LaBi3V4O16 (C222) by r2SCAN → single-crystal elastic constant C11 285 GPa, single-crystal elastic constant C12 86.4 GPa, single-crystal elastic constant C13 86.8 GPa, single-crystal elastic constant C22 131 GPa, single-crystal elastic constant C23 114 GPa, single-crystal elastic constant C33 132 GPa
C<sub>24</sub>H<sub>16</sub>Cu<sub>2</sub>FeI<sub>4</sub>N<sub>8</sub> (#2) by r2SCAN+rVV10 → single-crystal elastic constant C24 1.7 GPa, single-crystal elastic constant C25 -1.8 GPa, single-crystal elastic constant C26 -3.6 GPa, single-crystal elastic constant C34 1.8 GPa, single-crystal elastic constant C35 -8.5 GPa, single-crystal elastic constant C36 0.1 GPa
Er2Ru3Ge5 (Ibam) by r2SCAN → single-crystal elastic constant C44 91.1 GPa, single-crystal elastic constant C55 59.4 GPa, single-crystal elastic constant C66 69.7 GPa
Cl2 Hg3 Se2 (#199) by r2SCAN+rVV10 → single-crystal elastic constant C11 31.2 GPa, single-crystal elastic constant C12 26.1 GPa, single-crystal elastic constant C44 10.7 GPa
Cd1 Cs1 Gd1 Te3 (#63) by r2SCAN+rVV10 → single-crystal elastic constant C11 49.8 GPa, single-crystal elastic constant C12 13.4 GPa, single-crystal elastic constant C13 9.9 GPa, single-crystal elastic constant C22 26.2 GPa, single-crystal elastic constant C23 9.5 GPa, single-crystal elastic constant C33 62.4 GPa
B12 Ca1 H12 (#15) by r2SCAN (remark: elastically unstable) → single-crystal elastic constant C44 8.7 GPa, single-crystal elastic constant C55 16.9 GPa, single-crystal elastic constant C66 -0.6 GPa, single-crystal elastic constant C15 0.6 GPa, single-crystal elastic constant C25 -0.6 GPa, single-crystal elastic constant C35 -2.1 GPa
Hf1 Mn1 Si2 Zr1 (#12) by r2SCAN → single-crystal elastic constant C11 236 GPa, single-crystal elastic constant C12 87.8 GPa, single-crystal elastic constant C13 75.4 GPa, single-crystal elastic constant C22 209 GPa, single-crystal elastic constant C23 90.6 GPa, single-crystal elastic constant C33 293 GPa
Cu1 Nb1 Se2 (#186) by r2SCAN → single-crystal elastic constant C11 156 GPa, single-crystal elastic constant C12 58.0 GPa, single-crystal elastic constant C13 81.2 GPa, single-crystal elastic constant C33 230 GPa, single-crystal elastic constant C44 44.4 GPa
double perovskite LiLa<sub>2</sub>RuO<sub>6</sub> by r2SCAN → single-crystal elastic constant C46 4.1 GPa
Al12 Ga1 Mg16 (#8) by r2SCAN → single-crystal elastic constant C46 -1.6 GPa
Ag1 Mn2 Pd6 (#12) by r2SCAN → single-crystal elastic constant C44 75.6 GPa, single-crystal elastic constant C55 46.0 GPa, single-crystal elastic constant C66 78.7 GPa, single-crystal elastic constant C15 25.7 GPa, single-crystal elastic constant C25 -5.9 GPa, single-crystal elastic constant C35 -26.5 GPa
Cu4 Ga1 Sn1 (#63) by r2SCAN → single-crystal elastic constant C11 157 GPa, single-crystal elastic constant C12 89.3 GPa, single-crystal elastic constant C13 104 GPa, single-crystal elastic constant C22 220 GPa, single-crystal elastic constant C23 61.2 GPa, single-crystal elastic constant C33 213 GPa